Within DFT-PBEsol, hexagonal AuTi<sub>4</sub>SiN<sub>2</sub> [P-6m2, no. 187] is found to have a mean density of states in a window of roughly ±0.4 eV centred on E<sub>F</sub> of 0.494 states/eV per atom.